DFT results

crystal, symmetry, method, vacuum level difference across the freestanding monolayer [eV]
As2Te2Se, R-3m, r2SCAN+rVV10, 0.00